First-principles data

KTlI2 (R-3m) by r²SCAN+rVV10 => theoretical SOC-corrected minimum direct gap 2.98 eV
CsCdPbAs2 (C2/m) by r²SCAN+rVV10 => theoretical SOC-corrected minimum direct gap 0.41 eV
Al2Te3 (Cc) by r²SCAN+rVV10 => theoretical SOC-corrected minimum direct gap 1.78 eV [experiment: Al2Te3 (hexagonal, P63mc): band gap 2.3 eV]
C8H18Cu2I2N2 (P21/c) by r²SCAN+rVV10 => theoretical SOC-corrected minimum direct gap 2.93 eV
GeAsTe (Pnna) by r²SCAN+rVV10 => theoretical SOC-corrected minimum direct gap 1.15 eV
CsRbTl2Br4 (P2/m) by r²SCAN+rVV10 => theoretical SOC-corrected minimum direct gap 3.24 eV
Ba3Te2F2 (C2/m) by r²SCAN+rVV10 => theoretical SOC-corrected minimum direct gap 2.29 eV
CsGeI2Br (Cm) by r²SCAN+rVV10 => theoretical SOC-corrected minimum direct gap 0.76 eV
ordered Hg0.5Cd0.5S (R-3m) by r²SCAN+rVV10 => theoretical SOC-corrected minimum direct gap 1.22 eV
Ga2(TeO3)3·3H2O (R3c) by DFT (r2SCAN) => theoretical SOC-corrected minimum direct gap 4.37 eV
Hf3Ni4Sb2As2 (I-42m) by DFT (r2SCAN) => theoretical SOC-corrected minimum direct gap 1.00 eV
CsNaPtBi2 (Cmcm) by r²SCAN+rVV10 => theoretical SOC-corrected minimum direct gap 0.50 eV
K2AuI (P21/m) by r²SCAN+rVV10 => theoretical SOC-corrected minimum direct gap 1.62 eV
K2AuBi (Cmcm) by r²SCAN+rVV10 => theoretical SOC-corrected minimum direct gap 1.24 eV
marcasite-type OsAs2 by DFT (r2SCAN) => theoretical SOC-corrected minimum direct gap 1.00 eV
6R-PbI2 (R-3m) by r²SCAN+rVV10 => theoretical SOC-corrected minimum direct gap 1.75 eV [experiment: PbI2 (hexagonal, P-3m1): band gap 2.3 eV (300 K, direct)]